At the r2SCAN+U level, Mn₃CrP₆Te₂O₂₄ (P1) shows a stiffness coefficient c45 of -1.3 GPa, a stiffness coefficient c46 of 3.6 GPa and a stiffness coefficient c56 of -12.8 GPa.

At the r2SCAN+rVV10 and r2SCAN level, Sn2P2Se6 (Pc) shows a stiffness coefficient c44 of 19.1 GPa, a stiffness coefficient c55 of 16.5 GPa, a stiffness coefficient c66 of 15.3 GPa, a stiffness coefficient c15 of -0.4 GPa, a stiffness coefficient c25 of 1.2 GPa and a stiffness coefficient c35 of 5.3 GPa.

According to r2SCAN+rVV10, C₃H₁₀Cl₂N₂O₄ (P1̄) has a stiffness coefficient c11 of 23.6 GPa, a stiffness coefficient c12 of 17.6 GPa, a stiffness coefficient c13 of 11.9 GPa, a stiffness coefficient c22 of 31.9 GPa, a stiffness coefficient c23 of 6.3 GPa and a stiffness coefficient c33 of 30.0 GPa.

At the r²SCAN level, Y2FeNi9 (Cmmm) shows a stiffness coefficient c44 of 69.5 GPa, a stiffness coefficient c55 of 79.7 GPa and a stiffness coefficient c66 of 65.9 GPa.

According to r²SCAN, ordered Ba₀.₅Sr₀.₅La₂O₄ (Pmc2₁) has a stiffness coefficient c11 of 207 GPa, a stiffness coefficient c12 of 75.4 GPa, a stiffness coefficient c13 of 67.2 GPa, a stiffness coefficient c22 of 139 GPa, a stiffness coefficient c23 of 30.9 GPa and a stiffness coefficient c33 of 90.0 GPa.

According to r²SCAN, the Sc-Fe-In compound ScFe₂In (Pmma) has a stiffness coefficient c44 of 57.7 GPa, a stiffness coefficient c55 of 43.0 GPa and a stiffness coefficient c66 of 80.5 GPa.

According to r²SCAN, lanthanum cobalt nickel germanide (LaCoNiGe₂) (I4̄m2) has a stiffness coefficient c11 of 214 GPa, a stiffness coefficient c12 of 54.5 GPa, a stiffness coefficient c13 of 74.1 GPa, a stiffness coefficient c33 of 160 GPa, a stiffness coefficient c44 of 77.9 GPa and a stiffness coefficient c66 of 64.9 GPa.

At the r²SCAN level, Sc(HPO₄)(H₂PO₄)·H₂O (P2₁/c) shows a stiffness coefficient c46 of -0.2 GPa.

At the r²SCAN level, sodium tin oxide (Na₄SnO₃) (Cc) shows a stiffness coefficient c44 of 25.3 GPa, a stiffness coefficient c55 of 25.8 GPa, a stiffness coefficient c66 of 27.2 GPa, a stiffness coefficient c15 of 4.2 GPa, a stiffness coefficient c25 of -0.5 GPa and a stiffness coefficient c35 of 8.3 GPa.

According to r²SCAN, lanthanum nickel silicide (La₃Ni₄Si₂) (C2/m) has a stiffness coefficient c44 of 37.8 GPa, a stiffness coefficient c55 of 31.7 GPa, a stiffness coefficient c66 of 12.9 GPa, a stiffness coefficient c15 of -8.2 GPa, a stiffness coefficient c25 of -7.4 GPa and a stiffness coefficient c35 of 11.9 GPa.

According to r²SCAN, lanthanum rhodium copper germanide (La₂Rh₂CuGe₃) (Amm2) has a stiffness coefficient c44 of 64.9 GPa, a stiffness coefficient c55 of 65.4 GPa and a stiffness coefficient c66 of 79.2 GPa.

According to r²SCAN, DyNi4Si (Cmmm) has a stiffness coefficient c11 of 261 GPa, a stiffness coefficient c12 of 105 GPa, a stiffness coefficient c13 of 115 GPa, a stiffness coefficient c22 of 289 GPa, a stiffness coefficient c23 of 119 GPa and a stiffness coefficient c33 of 326 GPa.

At the r2SCAN+U+rVV10 level, V₂Te₂O₇F₂ (P1̄) shows a stiffness coefficient c11 of 146 GPa, a stiffness coefficient c12 of 24.5 GPa, a stiffness coefficient c13 of 27.1 GPa, a stiffness coefficient c22 of 60.3 GPa, a stiffness coefficient c23 of 28.8 GPa and a stiffness coefficient c33 of 155 GPa.

At the r²SCAN level, Y2IrPtAl4 (Amm2) shows a stiffness coefficient c11 of 156 GPa, a stiffness coefficient c12 of 97.8 GPa, a stiffness coefficient c13 of 53.3 GPa, a stiffness coefficient c22 of 198 GPa, a stiffness coefficient c23 of 72.6 GPa and a stiffness coefficient c33 of 144 GPa.

According to r2SCAN+rVV10, C₉H₁₅ClN₂O₃ (P2₁) has a stiffness coefficient c46 of -0.5 GPa.

According to r²SCAN, KGeTaS5 (P-1) has a stiffness coefficient c45 of -0.4 GPa, a stiffness coefficient c46 of -2.2 GPa and a stiffness coefficient c56 of 0.1 GPa.